Computed values

Calculations on MoRhV$_2$ (space group #123) with r2SCAN+SOC yield a m$_{orb}$(V) for M ∥ c of -0.003 Bohr magnetons and a μ$_{orb}$ of V (spins ∥ a) of -0.003 Bohr magnetons.
Calculations on GeInV$_6$ (space group #200) with r2SCAN+SOC yield a V orbital moment for magnetization along [111] of -0.020 Bohr magnetons and a V orbital moment for magnetization along [2 $\bar{1}$ $\bar{1}$] of -0.021 Bohr magnetons.
With r2SCAN+SOC, we obtain for CCoGaLa$_2$ (space group #123) a m$_{orb}$(Co) for M ∥ c of 0.089 Bohr magnetons and a μ$_{orb}$ of Co (spins ∥ a) of 0.050 Bohr magnetons.
With r2SCAN+SOC, we obtain for CMgMnRu$_2$ (space group #123) a μ$_{orb}$ of Mn (spins ∥ a) of 0.039 Bohr magnetons.
With r2SCAN+SOC, we obtain for FeNi$_2$Pd$_9$ (space group #123) a m$_{orb}$(Fe) for M ∥ c of 0.054 Bohr magnetons, a m$_{orb}$(Ni) for M ∥ c of 0.093 Bohr magnetons, a μ$_{orb}$ of Fe (spins ∥ a) of 0.052 Bohr magnetons and a μ$_{orb}$ of Ni (spins ∥ a) of 0.092 Bohr magnetons.
With r2SCAN+SOC, we obtain for Cr$_2$GaS$_8$V$_2$ (space group #44) a m$_{orb}$(Cr) for M ∥ c of -0.019 Bohr magnetons, a m$_{orb}$(V) for M ∥ c of -0.031 Bohr magnetons, a μ$_{orb}$ of Cr (spins ∥ a) of -0.019 Bohr magnetons and a μ$_{orb}$ of V (spins ∥ a) of -0.028 Bohr magnetons.
With r2SCAN+SOC, we obtain for Hf3Mn2Rh (space group P4/mmm) a m$_{orb}$(Mn) for M ∥ c of 0.023 Bohr magnetons.
Calculations on Sc2FePtC (space group P4/mmm) with r2SCAN+SOC yield a m$_{orb}$(Pt) for M ∥ c of 0.040 Bohr magnetons.
Calculations on Cr$_2$Ir$_9$Ru (space group #123) with r2SCAN+SOC yield a m$_{orb}$(Cr) for M ∥ c of 0.056 Bohr magnetons and a Cr orbital moment for magnetization along [110] of 0.060 Bohr magnetons.
Calculations on CuO$_4$RuZn (space group #74) with r2SCAN+SOC yield a Cu orbital magnetic moment (spin quantization axis along b) of 0.025 Bohr magnetons.
Calculations on Fe3NiAl4 (space group P4/mmm) with r2SCAN+SOC yield a m$_{orb}$(Ni) for M ∥ c of 0.003 Bohr magnetons and a μ$_{orb}$ of Ni (spins ∥ a) of 0.002 Bohr magnetons.
With r2SCAN+SOC, we obtain for Au$_2$Co$_3$Ta$_2$ (space group #166) a m$_{orb}$(Ta) for M ∥ c of -0.011 Bohr magnetons, a μ$_{orb}$ of Ta (spins ∥ a) of -0.005 Bohr magnetons and a μ$_{orb}$ of Au (spins ∥ a) of 0.009 Bohr magnetons.
Calculations on CuFe$_2$Rh$_5$ (space group #139) with r2SCAN+SOC yield a m$_{orb}$(Cu) for M ∥ c of 0.008 Bohr magnetons.
Calculations on ZrFe4Ag (space group F-43m) with r2SCAN+SOC yield a μ$_{orb}$ of Zr (spins ∥ a) of -0.019 Bohr magnetons, a μ$_{orb}$ of Fe (spins ∥ a) of 0.037 Bohr magnetons and a μ$_{orb}$ of Ag (spins ∥ a) of -0.012 Bohr magnetons.
With r2SCAN+SOC, we obtain for FeSn$_3$Y (space group #38) a Fe orbital magnetic moment (spin quantization axis along b) of 0.076 Bohr magnetons and a m$_{orb}$(Fe) for M ∥ c of 0.075 Bohr magnetons.
Calculations on AlHf$_2$Mn$_2$ (space group #127) with r2SCAN+SOC yield a μ$_{orb}$ of Mn (spins ∥ a) of -0.012 Bohr magnetons.